{"formula": "Cs2CO3", "sg": "P63/mmc", "xc": "r2SCAN meta-GGA", "conventional cell volume (Z = 2) [Å³]": 258.5, "volume per atom [Å³]": 21.54}